Computed values

PBEsol run on rhombohedral Ga5PAs3Sb (space group R3m, no. 160) finished: GH = 38.96 GPa, VRH Young's modulus = 97.73 GPa, elastic tensor component C11 = 122.8 GPa, elastic tensor component C12 = 42.35 GPa, elastic tensor component C13 = 32.68 GPa, elastic tensor component C33 = 135.5 GPa